{"compound": "Zr6N5", "space_group": "C2/m, No. 12", "method": "r²SCAN", "enthalpy of formation [eV per atom]": -1.79}
{"compound": "AlAu2Ti", "space_group": "P4/mmm, No. 123", "method": "r²SCAN", "volume [Å³ per atom]": 16.5}
{"compound": "AuAg8Pd2", "space_group": "C2/m, No. 12", "method": "r²SCAN", "interband part of Im ε(ω) at a photon energy of 0.5 eV": 55, "interband part of Im ε(ω) at a photon energy of 0.75 eV": 17, "interband part of Im ε(ω) at a photon energy of 1 eV": 8.6, "interband part of Im ε(ω) at a photon energy of 1.25 eV": 6.6, "interband part of Im ε(ω) at a photon energy of 1.5 eV": 8.2, "interband part of Im ε(ω) at a photon energy of 2 eV": 8.4}
{"compound": "AlGaAu4", "space_group": "P4/mmm, No. 123", "method": "r²SCAN", "Au 5d partial density of states at the Fermi level per eV per Au atom": 0.067, "Ga 4s partial density of states at the Fermi level per eV per Ga atom": 0.19, "Ga 4p partial density of states at the Fermi level per eV per Ga atom": 0.28, "Al 3p partial density of states at the Fermi level per eV per Al atom": 0.24}
{"compound": "Cmcm ScSi(001) on I41/a ZrGeO4(001)", "method": "r²SCAN+rVV10", "remark": "this method failed a lab check: work of separation", "work of interfacial separation [J/m²]": 1.77}
{"compound": "Li2KCsTe2", "space_group": "P4mm, No. 99", "method": "r²SCAN", "theoretical density [g cm⁻³]": 3.628, "average nearest-neighbour interatomic distance [Å]": 3.131, "lattice parameter a [Å]": 4.938, "cell parameter along the c axis [Å]": 8.280, "mean bond length between the Te site and its 4 nearest neighbours [Å]": 2.884}
{"compound": "SnY2Ge2", "space_group": "Cmmm, No. 65", "method": "r²SCAN", "ε′(633 nm)": -0.27, "optical dielectric constant (imaginary part, 633 nm)": 21}
{"compound": "hexagonal Mg(10-10) on top of cubic RbI(100)", "method": "r²SCAN+rVV10 with HSE06 band edges", "remark": "this method failed a lab check: a barrier's change between two metals on one substrate", "Φ_Bn [eV]": 1.16, "Φ_Bp [eV]": 3.44}
{"compound": "Cr3Si-type PtMo3", "system": "Au substituting for Pt, 1 of 8 replaced", "method": "HSE", "energy of substitution [eV]": 1.27}
{"compound": "Mg5BaSi3", "space_group": "Cmcm, No. 63", "system": "n-type conduction", "method": "r²SCAN + spin-orbit coupling", "remark": "The undoped crystal's own electrons and holes change the coefficient by 10 μV/K or more up to 10¹⁹ per cm³ at 300 K, up to 10²⁰ at 600 K and up to 10²⁰ at 900 K, and the second set's often at heavier doping and lower temperature too. Those values, of which some even have their sign reversed, hang on the overlap, and on giving electrons and holes the same relaxation time. r2SCAN can close a real gap. HSE06 gives these bands a gap of 0.07 eV", "S (600 K, doping 1e+18 cm⁻³) [μV/K]": -4, "S (600 K, doping 1e+19 cm⁻³) [μV/K]": -18, "S (600 K, doping 1e+20 cm⁻³) [μV/K]": -109, "S (600 K, doping 1e+21 cm⁻³) [μV/K]": -55}
{"compound": "YRh2Ir", "space_group": "R-3m", "method": "r²SCAN", "ρλ figure of merit along the worst transport axis [×10⁻¹⁶ Ω m²]": 14.3}
{"compound": "SrPt2In5", "space_group": "Immm", "method": "r²SCAN", "enthalpy of formation [eV per atom]": -0.63}
{"compound": "2H delafossite GaCuO2", "system": "uniaxially strained by +1% along [0001]", "method": "GGA-PBEsol", "average lateral strain [%]": -0.312}
{"compound": "PbLi2SiSe3S", "space_group": "Cm, No. 8", "method": "r²SCAN", "theoretical minimum direct band gap with spin-orbit coupling [eV]": 1.50}
{"compound": "In2CoSc3(100) slab", "space_group": "P4/mmm, No. 123", "system": "CoIn2 termination above 3 Sc", "method": "r²SCAN", "E_vac − E_F [eV]": 4.19}
{"compound": "GaZn2O2N", "space_group": "Cmc21, No. 36", "system": "C substituting for O, reservoirs: phases into which the host would decompose", "method": "r²SCAN with HSE06 band edges", "remark": "further charges may be stable", "formation energy in the -2 charge state with the Fermi level at the valence band maximum [eV]": 9.13}
{"compound": "film of D019 Ti3Al(0001) on orthorhombic LaRhO3(110)", "method": "r²SCAN+rVV10", "shortest interfacial contact distance [Å]": 1.90, "interface dipole (ID) [eV]": 1.54}
{"compound": "Ga2Ba4NaB8O18Br3", "space_group": "P42nm, No. 102", "method": "r²SCAN", "Na-site V_zz [×10²¹ V/m²]": -1.39, "EFG asymmetry parameter η at the Na site": 0.12, "abs(C_Q) for Na [MHz]": 3.49, "highest zero-field quadrupole resonance frequency of the Na nuclei [MHz]": 1.75, "Ba-site V_zz [×10²¹ V/m²]": -9.02, "EFG asymmetry parameter η at the Ba site": 0.93}
{"compound": "Sr3Sn2O7", "space_group": "Cmcm", "system": "(111) surface, ending in half a plane of Sr over O, from the bulk band edges", "method": "r²SCAN", "E_vac − E_VBM [eV]": 4.69}
{"compound": "monoclinic Ga2O3", "system": "pair made of In substituting for Ga and Sn substituting for Ga", "method": "HSE", "total magnetic moment in charge state +1 [μ_B]": 0}
{"compound": "a-Hf0.53Al0.39Ti0.08O1.805", "method": "r²SCAN+rVV10", "remark": "a learned potential made the glass; this method failed its lab check; its conductivities tend to be low", "Allen-Feldman thermal conductivity at 300 K [W/m-K]": 0.900, "thermal diffusivity α at 300 K [mm²/s]": 0.350}
{"compound": "LiBSe2", "space_group": "I-42d, No. 122", "method": "r²SCAN", "enthalpy of formation [eV per atom]": -0.66}
{"compound": "CuAs2O6", "space_group": "P42/mnm", "method": "r²SCAN", "enthalpy of formation [eV per atom]": -1.06}
{"compound": "RbCuPaTe3", "space_group": "Cmcm", "method": "r²SCAN+rVV10", "magnitude of m_s(Pa) with SOC [μ_B]": 0.97}